Task: estimate the PBEsol result for orthorhombic Cs₂H₂FBr₃ (Fmm2, no. 42).
Answer: lowest optical phonon at the zone centre (negative if imaginary) -33.45 cm⁻¹, mean electronic relative permittivity 2.652 and long-wavelength refractive index (mean over directions) 1.629

Task: estimate the PET-OMat-S (machine-learned potential) result for CsNaCdTe2 (I-4m2).
Answer: lowest optical phonon at the zone centre (negative if imaginary) 36.44 cm⁻¹

Task: estimate the MACE-MPA-0 (machine-learned potential) result for tetragonal InGeS (P4/nmm, no. 129).
Answer: lowest optical phonon at the zone centre (negative if imaginary) -47.66 cm⁻¹

Task: estimate the r2SCAN+D3(BJ) result for triclinic C₁₁H₆ClO₃P (P-1, no. 2) (at 4.5 GPa).
Answer: lowest optical phonon at the zone centre (negative if imaginary) 57.66 cm⁻¹

Q: What does PBEsol give for β-NaS (P63/mmc)?
A: The lowest optical phonon at the zone centre (negative if imaginary) is 64.66 cm⁻¹, the mean lattice thermal conductivity at 300 K is 1.627 W/(m K), the lattice thermal conductivity across the c axis at 300 K is 1.874 W/(m K), the lattice thermal conductivity along the c axis at 300 K is 1.134 W/(m K) and the mean lattice thermal conductivity at 300 K with a single isotope of each element is 1.629 W/(m K).

Q: What does r2SCAN give for tetragonal Ti₂MoMn₃ (P4/mmm, no. 123)?
A: The lowest optical phonon at the zone centre (negative if imaginary) is 115.3 cm⁻¹.

Q: What does SevenNet-0 (machine-learned potential) give for Ga4BSb5 (R3m)?
A: The lowest optical phonon at the zone centre (negative if imaginary) is 26.84 cm⁻¹.

Task: estimate the PET-OMat-S (machine-learned potential) result for trigonal Ca₂MnO₃ (P-3m1, no. 164).
Answer: lowest optical phonon at the zone centre (negative if imaginary) 115.3 cm⁻¹

Task: estimate the PBEsol result for tetragonal CrNi₄ (I4/m, no. 87).
Answer: lowest optical phonon at the zone centre (negative if imaginary) 213.3 cm⁻¹

Task: estimate the PBEsol result for tetragonal Rb₂LiOCl (P4/mmm, no. 123).
Answer: lowest optical phonon at the zone centre (negative if imaginary) 41.84 cm⁻¹, mean electronic relative permittivity 2.928, mean lattice thermal conductivity at 300 K 3.812 W/(m K), lattice thermal conductivity across the c axis at 300 K 1.303 W/(m K), lattice thermal conductivity along the c axis at 300 K 8.830 W/(m K) and mean lattice thermal conductivity at 300 K with a single isotope of each element 3.984 W/(m K)

Q: What does SevenNet-l3i5 (machine-learned potential) give for cubic MgScCu₂ (Fm-3m, no. 225) (+1% isotropic strain within the (111) plane)?
A: The lowest optical phonon at the zone centre (negative if imaginary) is 108.5 cm⁻¹.

Q: What does PBEsol give for tetragonal Mg₂AgInSe₄ (I-42m, no. 121) (-1.5% isotropic strain within the (100) plane)?
A: The lowest optical phonon at the zone centre (negative if imaginary) is 40.17 cm⁻¹.

Task: estimate the r2SCAN result for rhombohedral ScBiSbInO₆ (R3, no. 146) (at 8 GPa).
Answer: lowest optical phonon at the zone centre (negative if imaginary) 98.30 cm⁻¹, mean electronic relative permittivity 5.430, long-wavelength refractive index (mean over directions) 2.330 and birefringence (extraordinary less ordinary index) -0.108

Q: What does r2SCAN give for sanmartinite (ZnWO₄) (-2% strain applied along the [010] axis)?
A: The lowest optical phonon at the zone centre (negative if imaginary) is 89.65 cm⁻¹.

Q: What does LDA give for orthorhombic SnGeO₄ (Cmmm, no. 65)?
A: The lowest optical phonon at the zone centre (negative if imaginary) is 120.2 cm⁻¹.

Task: estimate the PBEsol result for tetragonal HfTiZnIn (P4mm, no. 99) (+2.4% isotropic strain within the (001) plane) (remark: doubtful: differences from other cells or methods may come from unequal k-meshes, smearings or other settings).
Answer: lowest optical phonon at the zone centre (negative if imaginary) 98.22 cm⁻¹

Q: What does r2SCAN give for MgAgAs-type TiPtGe (+3% isotropic strain within the (110) plane)?
A: The lowest optical phonon at the zone centre (negative if imaginary) is 176.0 cm⁻¹, the mean electronic relative permittivity is 18.36 and the long-wavelength refractive index (mean over directions) is 4.285.

Task: estimate the HSE06 result for monoclinic NaLi₃B₂F₁₀ (C2/m, no. 12) (+0.5% isotropic strain within the (001) plane).
Answer: lowest optical phonon at the zone centre (negative if imaginary) -87.88 cm⁻¹

Task: estimate the r2SCAN result for tetragonal AuTi₂As₃ (P-4m2, no. 115).
Answer: lowest optical phonon at the zone centre (negative if imaginary) 59.56 cm⁻¹

Q: What does r2SCAN+D3(BJ) give for rhombohedral Sr₂TeBr₂ (R-3m, no. 166) (+2.25% strain applied along the [0001] axis)?
A: The lowest optical phonon at the zone centre (negative if imaginary) is 53.29 cm⁻¹.

Q: What does PET-OMAD-S+D3(BJ) (machine-learned potential) give for Ba2HfSe4 (I4/mmm) (+1.5% biaxial strain in the (001) plane)?
A: The lowest optical phonon at the zone centre (negative if imaginary) is 22.06 cm⁻¹.

Q: What does MACE-MPA-0 (machine-learned potential) give for tetragonal MgMnNi₄Au₂N₂ (I4/mmm, no. 139) (-2% isotropic strain within the (100) plane) (remark: not the ground state)?
A: The lowest optical phonon at the zone centre (negative if imaginary) is 57.04 cm⁻¹.

Task: estimate the PBEsol result for Cs3H2F (Immm) (+1.5% biaxial strain in the (001) plane).
Answer: lowest optical phonon at the zone centre (negative if imaginary) 38.09 cm⁻¹, mean electronic relative permittivity 2.953 and long-wavelength refractive index (mean over directions) 1.718

Task: estimate the HSE06 result for C15 TaV₂ (Fd-3m, no. 227) (+1.6% isotropic strain within the (111) plane).
Answer: lowest optical phonon at the zone centre (negative if imaginary) 128.0 cm⁻¹

Task: estimate the PBEsol result for tetragonal TiGeAs (P4/nmm, no. 129).
Answer: lowest optical phonon at the zone centre (negative if imaginary) 109.2 cm⁻¹, resistivity from phonons at 300 K (in the basal plane) 15.09 μΩ cm, resistivity from phonons at 300 K (along c) 85.15 μΩ cm, electron-phonon coupling constant λ 0.422 and electrons' mean free path at 300 K 8.239 nm

Task: estimate the MACE-MPA-0 (machine-learned potential) result for rhombohedral Mg₂Pb₂SnS₅ (R3m, no. 160) (-2.4% strain applied along the [0001] axis).
Answer: lowest optical phonon at the zone centre (negative if imaginary) 30.43 cm⁻¹

Task: estimate the HISS result for orthorhombic BaPtAu₄ (Cmmm, no. 65) (at 4 GPa).
Answer: lowest optical phonon at the zone centre (negative if imaginary) 47.50 cm⁻¹

Task: estimate the r2SCAN result for ZrNbV4 (F-43m) (-1% uniaxial strain along [111]).
Answer: lowest optical phonon at the zone centre (negative if imaginary) 153.4 cm⁻¹

Task: estimate the PBEsol result for Heusler Co2MnTi (Fm-3m).
Answer: lowest optical phonon at the zone centre (negative if imaginary) 224.8 cm⁻¹

Q: What does r2SCAN give for trigonal MgCd₂O₃ (P-3m1, no. 164)?
A: The lowest optical phonon at the zone centre (negative if imaginary) is 98.05 cm⁻¹, the mean lattice thermal conductivity at 300 K is 6.412 W/(m K), the lattice thermal conductivity across the c axis at 300 K is 6.520 W/(m K), the lattice thermal conductivity along the c axis at 300 K is 6.196 W/(m K) and the mean lattice thermal conductivity at 300 K with a single isotope of each element is 6.524 W/(m K).

Task: estimate the PET-OMat-S (machine-learned potential) result for TiAl3-type TaNi₃ (-3.6% (001) biaxial strain, out-of-plane dimension fixed).
Answer: lowest optical phonon at the zone centre (negative if imaginary) 172.0 cm⁻¹

Q: What does PBEsol give for monoclinic AuAlS₂ (C2/c, no. 15)?
A: The lowest optical phonon at the zone centre (negative if imaginary) is 54.66 cm⁻¹.